Calculated properties

| formula | symmetry | case | theory | single-grain lattice thermal conductivity κl (a axis, 100 nm grain) [W/(m K)] | intragrain lattice thermal conductivity along b for a grain size of 100 nm [W/(m K)] |
|---|---|---|---|---|---|
| Ga2P3O9F3 | P63/m | T/K = 300 | DFT-r2SCAN | 1.1 | 1.1 |